We ran HSE on La_Ca-Fᵢ in fluorite calcium fluoride (remark: the host may rearrange around La_Ca–F_i(-1)) and found that its binding energy (positive if they attract) (La_Ca(0) + F_i(-1) → La_Ca–F_i(-1)) is 0.44 eV. We ran r²SCAN on orthorhombic BaSrMg₂Ag₂ in Cmmm and found that its density of states within about 0.4 eV of the Fermi level is 0.659 states/eV per atom and its energy relative to the Fmm2 order is 1.688 meV/atom. When YInAl2O6 in Pmc21 is calculated with r²SCAN, the shear modulus is 117 GPa and the Young's modulus is 297 GPa. We ran r2SCAN+D4 on rhombohedral bismuth diselenide in R3̄m and found that its barrier to sliding is 4.53 meV/Å² and its barrier to sliding, at the harder gap if there are two is 4.53 meV/Å². When monolayer ZrS2 on Nb(100) is calculated with r2SCAN+rVV10 (remark: the sheet didn't stay whole), the unrelaxed work of separation is 3.082 J/m², the spacing is 1.732 Å, the work function of the contact is 3.696 eV and the change of vacuum level on adding the sheet is 1.527 eV. When a-Sb₄₇Te₂₀Se₃₃ is calculated with r2SCAN with HSE06's shift (remark: a learned potential made the glass), the refractive index at 1550 nm is 4.492. When Ga on Sc's site in ScGa3N4 in Cm (in the growth that favours it most) is calculated with r2SCAN with HSE06 band edges (remark: Its formation energy is below zero at every Fermi level, so either the crystal takes up this defect in bulk, or a competing phase that would limit it isn't listed), the formation energy with Fermi level at valence band top (charge +2) is -0.32 eV, the formation energy with Fermi level at valence band top (charge +1) is -1.26 eV and the formation energy with Fermi level at valence band top (charge 0) is -1.12 eV. When orthorhombic Sc₂Co₂Sn in Immm is calculated with r²SCAN, the permittivity at 633 nm (ε1) is 2.9 and the permittivity at 633 nm (ε2) is 20. We ran r²SCAN on orthorhombic Mg₂Rh₅Si₃ in Cmc2₁ and found that its formation energy is -0.76 eV per atom. When monoclinic Rb₂BiScTe₄ in P2/m is calculated with r2SCAN shifted to the HSE06 gap + SOC, the calculated onset above band gap is 0.03 eV, the onset of direct absorption at 10 per μm is 1.81 eV, the direct absorption at 589 nm is 28 per μm and the efficiency of an ideal solar cell 0.5 μm thick by direct absorption is 31.3 %. We ran r2SCAN+rVV10 on Pb(PF6)2 in P-4m2 and found that its energy above hull is 30 meV/atom, its cohesive energy is 4.18 eV/atom, its density is 3.93 g/cm³ and its formation energy with spin-orbit coupling is -2.767 eV/atom. When monoclinic ZrPdSi₃ in P2/m is calculated with r²SCAN (remark: metallic, and in good metals electrons carry most of the heat), the bulk over shear modulus is 2.06, the longitudinal sound speed is 6.45 km/s, the transverse sound speed is 3.50 km/s, the mean sound speed is 3.91 km/s, the Debye temperature is 457 K and the minimum lattice thermal conductivity is 1.2 W/(m K). When rhombohedral KCrF₆ in R3̄ is calculated with r2SCAN+U, the mean spins with what they induce (Cr) is 1 μB. When rhombohedral LiTlBi₂O₆ in R3 is calculated with r²SCAN, the hole mass (in the ab plane) is 3.0 m_e and the hole mass (along c) is 1.4 m_e. We ran r²SCAN on hexagonal Ba₅Al₅Sn (101̄0) in P6̄m2 (half a plane of Ba termination above 2 Al) and found that its work function is 2.14 eV. When hexagonal Zr₆PdTe₂ (101̄0) in P6̄2m (13.3 Å film) is calculated with r2SCAN+SOC, the calculated band gap is 0.00 eV. When rhombohedral MnPt₃O₈ in R3̄m (at 300 K) is calculated with r2SCAN+rVV10, the median speed (heat carriers along the worst direction) is 1.1 km/s and the median lifetime (heat carriers along the worst direction) is 58 ps. We ran r2SCAN shifted to the HSE06 gap on quartz-type BAsO4 in P3121 and found that its refractive index at long wavelengths is 1.72, its electronic permittivity is 2.97, its refractive index at 589 nm is 1.74, its birefringence at long wavelengths is 0.031, its birefringence at 589 nm is 0.033 and its Abbe number is 66. In the lab, BAsO4 (tetragonal, I-4) shows a refractive index of 1.68 (at 589 nm). When VNiB in Cmcm is calculated with r²SCAN, the absorption of a small sphere in water (400 to 700 nm) is 11 μm²/μm³ and the absorption of a small sphere in water (700 to 1350 nm) is 3.5 μm²/μm³. When CaMgPtGaO6 in R3 is calculated with GGA-PBEsol, the transverse speed of sound in a polycrystal is 3.145 km/s and the elastic Debye temperature is 474.2 K. When rhombohedral Ba₂AuAs in R3m is calculated with DFT-LDA (remark: doubtful), the hole mass (harmonic mean over directions) is 1.150 m_e. We ran DFT-LDA on C2H5F6N2Bi in P21/c and found that its electron effective mass is 1.89 electron masses. When Ag2PdO2 in Immm is calculated with r²SCAN, the vibrational free energy (50 K) is 41 meV/atom, the vibrational free energy (100 K) is 36 meV/atom, the vibrational free energy (200 K) is 17 meV/atom, the vibrational free energy (298 K) is -12 meV/atom, the vibrational free energy (600 K) is -141 meV/atom and the vibrational free energy (1000 K) is -371 meV/atom. We ran r2SCAN+rVV10 on rhombohedral CuGePS in R3m and found that its volume is 18.5 Å³ per atom. We ran GGA-PBEsol on cubic NaCaSb in F4̄3m and found that its hole mass (harmonic mean over directions) is 1.849 m_e and its median energy of the optical transitions is 3.494 eV. We ran GGA-PBEsol on IrBe2Al in Fm-3m and found that its magnetic moment is 0.00 μB per atom. When orthorhombic MgYAl₄ (100) in Immm (6.7 Å film) is calculated with HSE, the work function is 4.16 eV. We ran HSE on orthorhombic Sr₂LaCu₂GaO₇ in Ima2 and found that its calculated band gap is 2.66 eV. We ran rev-vdW-DF2 on gamma-indium monoselenide in R3m (-2% uniaxial strain along [1-100]) and found that its volume is 29.6 Å³ per atom. We ran GGA-PBEsol on trigonal Cd₂SnS₂Te in P3m1 and found that its bulk modulus is 65 GPa. When a Si_Ga center in monoclinic Ag₂Ga₂SeS₃ in C2 (in the growth that favours it most) is calculated with r2SCAN with HSE06 band edges, the formation energy with Fermi level at valence band top (charge +1) is -0.58 eV, the formation energy with Fermi level at valence band top (charge 0) is 1.42 eV and the formation energy with Fermi level at valence band top (charge -1) is 3.98 eV. We ran r²SCAN on AlB2-type TiB2 in P6/mmm and found that its strongest Raman line is 890 cm-1.